Computed values

compound  space group  case  theory  remark  result  experimental value
NiMn5S8  F-43m  -  DFT-r2SCAN  -  unscreened Drude plasma energy 1.96 eV; first (lowest) plasmon energy 20.42 eV; absorptance averaged over the solar spectrum in the opaque limit 61 %; luminous transmittance of a 10 nm thick film 44 %; mean ε2 over 800–2500 nm (interband only, no Drude term) 16  -
half-Heusler yttrium palladium bismuthide  -  -  r²SCAN + SOC  The undoped crystal's own electrons and holes change the coefficient by 10 μV/K or more up to 10¹⁹ per cm³ at 300 K, up to 10²⁰ at 600 K and up to 10²⁰ at 900 K, and the second set's often at heavier doping and lower temperature too. Those values, of which some even have their sign reversed, hang on the gap, and on giving electrons and holes the same relaxation time. HSE06 gives these bands a gap of 0.12 eV  thermoelectric power of the undoped crystal at 300 K 19 μV K⁻¹; thermoelectric power of the undoped crystal at 600 K -9 μV K⁻¹; thermoelectric power of the undoped crystal at 900 K -21 μV K⁻¹  -
MgZn5S4Se2  P3m1  -  optPBE-vdW  -  bulk modulus 61 GPa  -
(0001)-oriented TlCu3O2 surface  R-3m  -  r²SCAN+U+rVV10  -  surface energy γ 0.2 J/m2  -
YInSe3  R3m  -  DFT-HSE06  -  calculated direct band gap 1.49 eV; calculated E_g (with SOC) 1.34 eV; calculated lowest direct energy gap with spin–orbit effects 1.34 eV  -
K5CuO2(CO3)  Aem2  -  r²SCAN + SOC  -  spin splitting ΔE_VB 6 meV; SOC-induced conduction-band spin splitting 0.00 meV  -
ordered CaIn0.8Al0.2  P4/mmm  -  DFT-r2SCAN  -  ε′(633 nm) -10; ε_2 at 633 nm 13  -
MgCdTe2  Pmc21  -  r²SCAN+rVV10  -  vib. free energy (50 K) 22 meV per atom; vib. free energy (100 K) 15 meV per atom; vib. free energy (200 K) -13 meV per atom; vib. free energy (298 K) -52 meV per atom; vib. free energy (600 K) -215 meV per atom; vib. free energy (1000 K) -492 meV per atom  -
ilmenite-type manganese metastannate  R-3  -  r²SCAN+U  -  percentage change in lattice constant a for a volume change of 1% 0.24; relative change in cell parameter c (%) for a relative volume change of 1% 0.52  -
Ba2InTaO6 (barium indium tantalate)  Fm-3m  Ta vacancy  r²SCAN with HSE06 band edges  -  transition level ε(−4/−1) measured from the VBM 2.09 eV; transition level ε(−4/−1) measured down from the CBM 3.79 eV; transition level ε(−5/−4) measured from the VBM 2.12 eV; transition level ε(−5/−4) measured down from the CBM 3.76 eV  -
ZnMnSiO4  R-3  -  r²SCAN+U  -  calculated density 3.89 g cm⁻³; energy above the lowest-energy combination of other phases 10 meV per atom  -
HfFe2P2  I4/mmm  -  DFT-r2SCAN  -  Hf 5d projected DOS at the Fermi level (states/eV per Hf atom) 0.48; Fe 3d projected DOS at the Fermi level (states/eV per Fe atom) 0.58; P 3p projected DOS at the Fermi level (states/eV per P atom) 0.075  -
Li2SnF6  P-31m  -  DFT-r2SCAN  -  mean Bader atomic volume of lithium 2.9 Å^3; mean Bader atomic volume of tin 9.2 Å^3; mean Bader atomic volume of fluorine 13.5 Å^3  -
WO3 (tungstia)  P-421m  Cu interstitial, optimal growth conditions for forming the defect  r²SCAN with HSE06 band edges  The perfect crystal gains by a distortion that a defect or a carrier set off in another calculation, so it is probably unstable at 0 K, and these numbers are for the undistorted form  defect formation energy ΔH_D,q (q = +2, E_F = E_V) -3.53 eV; defect formation energy ΔH_D,q (q = +1, E_F = E_V) -1.53 eV; defect formation energy ΔH_D,q (q = 0, E_F = E_V) 0.93 eV  -
ScPd2Al  P63/mmc  -  DFT-r2SCAN  -  Sc 3d projected DOS at the Fermi level (states/eV per Sc atom) 0.96; Pd 4d projected DOS at the Fermi level (states/eV per Pd atom) 0.16; Al 3p projected DOS at the Fermi level (states/eV per Al atom) 0.93  -
NiRu3As8  P2/m  -  DFT-r2SCAN  -  per-atom electron population of the occupied Ni(3d) states 8.8; centre of gravity of the occupied Ni 3d states with respect to the Fermi energy -2.98 eV; per-atom electron population of the occupied Ru(4d) states 7.3; centre of gravity of the occupied Ru 4d states with respect to the Fermi energy -3.12 eV; per-atom electron population of the occupied As(4s) states 1.7; centre of gravity of the occupied As 4s states with respect to the Fermi energy -11.66 eV  -
NiPtO4  Cmmm  at 300 K  r²SCAN+U  -  a-axis lattice thermal conductivity of a single 100 nm grain 16 W m-1 K-1; grain-interior phonon thermal conductivity parallel to b at 100 nm grain size 8.1 W m-1 K-1; single-grain lattice thermal conductivity κ_l (c axis, 100 nm grain) 50 W m-1 K-1  -
ZrMnNiAl5  I4mm  -  DFT-r2SCAN  -  average spin moment m_s per Mn site including the moments it induces 3.22 μ_B  -
BeSO4  R32  -  r²SCAN+rVV10  -  calculated density 1.95 g cm⁻³; energy above the lowest-energy combination of other phases 56 meV per atom; cohesive energy per atom 5.02 eV atom⁻¹  BeSO4 (tetragonal, I-4): density = 2.5 g/cm³ (298 K)
IBrCl2  P-1  -  r²SCAN+rVV10  -  E_hull 1 meV per atom; cohesive energy per atom 1.64 eV atom⁻¹; calculated density 3.70 g cm⁻³; SOC-corrected formation energy -0.253 eV atom⁻¹  -
BaAsSe3  P21/c  Se vacancy, site 4e at 0.36 0.5 0.27  r²SCAN+rVV10 with HSE06 band edges  further charges may be stable  transition level ε(0/+1) measured from the VBM 0.24 eV; donor ionization energy (0/+1) 2.18 eV  -
V3B2 deposited on diamond(001)  -  -  r²SCAN with HSE06 band edges  this method failed its lab check  n-SBH 3.98 eV; p-SBH 1.32 eV  -
LaPt3  Pm-3m  -  DFT-PBEsol  -  room-temperature resistivity 11 μΩ cm  -
La2MgPt2Al3  Cm  -  DFT-r2SCAN  -  width of the photon-energy range with hyperbolic dispersion 0.00 eV; mean ε2 over 800–2500 nm (interband only, no Drude term) 31  -